DFT results

a model fitted to full electron-phonon transport (PBEsol, on bands fitted to HSE06's) run on LaOPZn (space group P4/nmm, #129) finished: (S²σ)_max for electrons = 3.7 μW/(cm K²)